DFT results

| Formula | Space group | Method | Result |
|---|---|---|---|
| BaSnSb2 | #62 | r2SCAN+rVV10 | volume of the unit cell (16 atoms) 559.8 Å³ |
| GeSn2ZnO4 | #129 | rVV10 | volume of the unit cell 260.9 Å³; number of formula units Z 2 |
| Cr2OSBr2 | #59 | rVV10 | volume of the unit cell (12 atoms) 246.6 Å³; volume per atom 20.55 Å³ |
| ThPtAu2 | Pmmn | r²SCAN | volume of the unit cell 165.1 Å³; number of atoms in the cell 8; volume per atom 20.64 Å³ |
| MgZn2O3 | #156 | GGA-PBE | volume of the unit cell (Z = 2) 147.7 Å³ |
| WMo2 | I4/mmm | PET-OMAD-S (machine-learned potential) | volume of the unit cell (Z = 2) 92.72 Å³ |
| fcc lanthanum metal | #225 | r²SCAN | volume of the unit cell 146.8 Å³; number of atoms in the cell 4 |
| Ag3CuAl4 | Pmmm | EAM (force field) | volume of the unit cell (8 atoms) 129.7 Å³; volume per atom 16.21 Å³ |